DFT results

formula & symmetry & system & measured & method & remark & magnetic moment per atom [μ_B/atom] \\
\hline
UTlTeO$_{6}$ & Imma & - & - & r²SCAN & - & 0.00 \\
Cu$_{3}$Sc & I4/mmm & - & - & r²SCAN & - & 0.00 \\
CaRuO$_{3}$ (calcium ruthenium trioxide) & I4/mcm & - & - & r²SCAN & - & 0.40 \\
NbTl$_{3}$S$_{4}$ & I$\bar{4}$3m & - & - & r2SCAN+rVV10 & - & 0.00 \\
AuMnHf$_{2}$ & P4/mmm & - & - & r²SCAN & - & 0.00 \\
V$_{2}$Hf$_{6}$Ge & P$\bar{3}$m1 & - & - & r²SCAN & - & 0.00 \\
V$_{2}$PuRbO$_{8}$ & C2/m & - & - & r²SCAN & - & 0.25 \\
Co$_{4}$Hf$_{3}$As$_{4}$ & Pm & - & - & r²SCAN & - & 0.32 \\
EuCu(CO3)2 & C2/c & - & - & r²SCAN & - & 0.60 \\
Bi$_{6}$AgBa$_{3}$Se$_{13}$ & P2$_{1}$/m & - & - & r2SCAN+rVV10 & - & 0.04 \\
AlCr$_{2}$ZrC$_{2}$ & P6$_{3}$/mmc & - & - & r2SCAN+rVV10 & - & 0.64 \\
SrNiIrO6 & P312 & - & - & r2SCAN+U & - & 0.00 \\
CaGaF6 & Fm-3m & - & - & r²SCAN & - & 0.12 \\
Ni$_{3}$Sm$_{5}$C & Cmcm & - & - & r²SCAN & 4f moments left out; the magnetic order is undecided & 0.01 \\
TiFe2Ga & Fm-3m & - & - & LDA (VWN) & - & 0.22 \\
C1b SnPtMn & - & - & saturation moment per atom 1.17 μB (C1b) & RPBE & - & 1.27 \\
Rb$_{2}$AsTe$_{2}$ & C2/m & - & - & r²SCAN & - & 0.00 \\
AlMnF$_{5}$ & Immm & - & - & r²SCAN & - & 0.71 \\
1T-TaS2 & P-3m1 & - & - & rev-vdW-DF2 & - & 0.00 \\
Ta$_{3}$O$_{4}$N & C2/m & - & - & r²SCAN & - & 0.12 \\
Cr$_{4}$Mn$_{3}$CeO$_{12}$ & Im$\bar{3}$ & - & - & r2SCAN+U & - & 1.15 \\
SnAlNi$_{3}$ & C2/m & - & - & r²SCAN & - & 0.00 \\
Ta$_{2}$TiSe$_{4}$ & C2/m & - & - & GGA-PBEsol & - & 0.14 \\
Na$_{2}$SiOS$_{2}$ & Cmc2$_{1}$ & - & - & r²SCAN & - & 0.00 \\
W$_{4}$V & I4/mmm & - & - & r²SCAN & - & 0.00 \\
Co$_{3}$Th$_{3}$Sb$_{4}$ & I$\bar{4}$3d & - & - & r²SCAN & - & 0.30 \\
cubic pyrochlore yttrium pyrogermanate & - & - & - & r2SCAN+rVV10 & - & 0.00 \\
NiIrP & F-43m & - & - & r²SCAN & - & 0.00 \\
AlRu$_{4}$Si$_{3}$ & P4/mmm & - & - & r²SCAN & - & 0.00 \\
Ti3VO8 & C222 & -2.25% biaxial strain in the (100) plane, other dimensions held & - & r²SCAN & - & 0.08 \\
Zn$_{2}$IrFe$_{2}$RuTi$_{2}$ & P$\bar{4}$m2 & - & - & GGA-PBEsol & - & 0.30 \\
SnCe$_{2}$Rb$_{3}$S$_{6}$ & C2/m & - & - & r2SCAN+rVV10 & - & 0.00 \\